First-principles data

Task: estimate the HSE06+BSE result for C5FeO5 (space group No. 15).
Answer: lowest dipole-allowed exciton energy 2.330 eV

Task: estimate the HSE06+BSE result for SrNiH6 (space group No. 166).
Answer: lowest dipole-allowed exciton energy 3.106 eV and BSE refractive index at 589 nm 2.611

Q: What does G0W0+BSE give for KMgRhCl6 (space group No. 149) (same cell size and shape as RbMgRhCl6)?
A: The lowest dipole-allowed exciton energy is 4.206 eV.

Task: estimate the HSE06+BSE result for PtSeSO8 (space group Cm) (-0.8% biaxial strain in the (010) plane).
Answer: lowest dipole-allowed exciton energy 2.856 eV

Task: estimate the G0W0+BSE result for PdZnF6 (space group No. 148).
Answer: lowest dipole-allowed exciton energy 3.756 eV

Task: estimate the HSE06+BSE result for RbPtO6I (space group No. 149) (under biaxial strain of +1.6% in the (11-20) plane).
Answer: lowest dipole-allowed exciton energy 3.132 eV

Q: What does HSE06+BSE give for Na2LiRhCl6 (space group R3)?
A: The lowest dipole-allowed exciton energy is 2.959 eV.

Q: What does HSE06+BSE give for CdAgRhH6 (space group No. 216)?
A: The lowest dipole-allowed exciton energy is 3.634 eV and the BSE refractive index at 589 nm is 2.695.